Computed values

Q: What does HSEsol give for orthorhombic sodium borofluoride?
A: The unit cell volume is 283.7 Å³ and the number of formula units Z is 4.